Calculations on Ag3Bi4La3 in I-43d with r2SCAN meta-GGA yield an energy of formation of -0.8 eV/atom.

With PBE0, we obtain for smithsonite (CO3Zn) an energy of formation of -1.5 eV/atom. When it is measured, the formation enthalpy is -1.6848 eV/atom (298.15 K).

Calculations on O6SSi3 in Cmm2 with r²SCAN+rVV10 yield an energy of formation of -2.7 eV/atom.

Calculations on InSSeY in R3m with SCAN+rVV10 yield an energy of formation of -1.6 eV/atom.